Calculated properties

formula; space group; theory; result
γ-PdCl2; P21/c, #14; r2SCAN+rVV10; "chlorine electric field gradient (Vzz) -19.9 ×10²¹ V/m²; EFG asymmetry (Cl) 0.62; magnitude of e²qQ/h at the Cl site 39.2 MHz; highest nuclear quadrupole resonance frequency of chlorine 20.8 MHz"
Mo2V2O11; P1, #1; r2SCANh; "ε∞ 4.98; frequency of the softest optical mode at the Brillouin-zone center 36 1/cm; ω_max(Γ) with LO–TO splitting 1103 1/cm; largest principal Born effective charge of Mo 10.15 e; highest principal index of refraction 2.46"